DFT results

Crystal & Symmetry & Method & Adsorption energy of whole N2 in RPBE [eV] \\
\hline
(101) YIrAl surface & Pnma, orthorhombic & RPBE & -0.18 \\
(110) LuNi$_{4}$Si surface & Cmmm, orthorhombic & RPBE & -0.92 \\